Crystal & Symmetry & Method & Result \\
\hline
cubic AsB & F-43m, No. 216 & PET-OMAD-S+D3(BJ) (machine-learned potential) & cell volume (Z = 4) 106.5 Å³ \\
CuO₄Pd₃ & P2/m, No. 10 & r²SCAN+U & cell volume (Z = 1) 94.56 Å³; volume per atom 11.82 Å³ \\
CuPSe₃Tl & P2₁/c, No. 14 & r2SCAN & cell volume 615.4 Å³; number of atoms in the cell 24 \\
Ca₃SSr & Pm-3m, No. 221 & PET-OMAD-S (machine-learned potential) & cell volume (Z = 1) 179.3 Å³ \\